According to HSE06 + SOC, the zinc oxide/Mg0.375Zn0.625O heterojunction (substrate: GaN(10−10)) has an electron barrier from the first layer into the second of 0.477 eV, a calculated first layer's gap of 2.47 eV and a calculated second layer's gap of 3.33 eV. At the hybrid DFT (HSE06) level, Sn-site Cr (Cr_{Sn}) in LiNbO3-type zinc metastannate (R3c, No. 161) shows a transition level above valence band (+2/+1) of 0.54 eV, a transition level below conduction band (+2/+1) of 2.60 eV, a transition level above valence band (+1/0) of 0.78 eV, a transition level below conduction band (+1/0) of 2.36 eV, a transition level above valence band (0/-1) of 1.59 eV and a transition level below conduction band (0/-1) of 1.55 eV. According to r2SCAN+U+rVV10, K3MnIn3Br8 (R-3m, No. 166) has a hole mass (in the ab plane) of 1.3 m_e and a hole mass (along c) of 8.6 m_e. At the r2SCAN+rVV10 level, iodine monobromide (IBr) (Cmcm, No. 63) shows a calculated least direct gap of 1.71 eV and a calculated band gap with spin-orbit coupling of 1.58 eV. According to DFT (r2SCAN), Th2N2S (P-3m1, No. 164) has an elastic constant (C11) of 224 GPa, an elastic constant (C12) of 111 GPa, an elastic constant (C13) of 79.3 GPa, an elastic constant (C33) of 189 GPa, an elastic constant (C44) of 76.8 GPa and an elastic constant (C14) of -3.0 GPa. According to r2SCAN+rVV10, Y8Te3Se3S (R-3m, No. 166) has a width of hyperbolic range of 0.00 eV and a mean interband ε2 from 800 to 2500 nm of 31. According to MACE-MPA-0 (machine-learned potential), Co2NiPd5 (P2/m, No. 10) has a volume of 14.0 Å³/atom. According to DFT (r2SCAN), TiNb2Sn (P4_2/mmc, No. 131) has a log moment slope with log volume of 2.12 and a hydrostatic bulk modulus of 149 GPa.